First-principles data

* Al4GaN5 [I-4, tetragonal], external pressure of 2.5 GPa: DFT-r2SCAN lowest zone-center optical phonon frequency (negative if imaginary) 255.2 1/cm, directionally averaged lattice thermal conductivity κ_L at 300 K 110.5 W/mK, κ_lat ⊥ c at 300 K 113.9 W/mK, c-axis component of the lattice thermal conductivity tensor at 300 K 103.8 W/mK, average lattice thermal conductivity of the isotopically pure crystal at 300 K 114.6 W/mK